Task: estimate the PBEsol result for Cd6TeS5 (P31m) (remark: doubtful).
Answer: static dielectric constant κ 10.3